Within r2SCAN, Ca2Co3Ir2B4 (#69) is found to have an elastic constant (C44) of 108 GPa, an elastic constant (C55) of 113 GPa and an elastic constant (C66) of 101 GPa. Within r2SCAN, Ho3In5 (#63) is found to have an elastic constant (C44) of 18.4 GPa, an elastic constant (C55) of 24.8 GPa and an elastic constant (C66) of 34.4 GPa.